DFT results

Within LDA, Cs2SnBr6 [Fm-3m] is found to have a unit-cell volume of 1117 Å³ and a number of atoms in the cell of 36. orthorhombic HgCd4S4Se [Imm2] was studied in Stillinger-Weber (force field), where its unit-cell volume equals 509.2 Å³ and its number of atoms in the cell equals 20. tetragonal RuPtW [P4/nmm] was studied in HSE06, where its unit-cell volume (6 atoms) equals 88.21 Å³. tetragonal Sr2SO [P4/mmm] was studied in PBE, where its unit-cell volume (Z = 1) equals 93.51 Å³.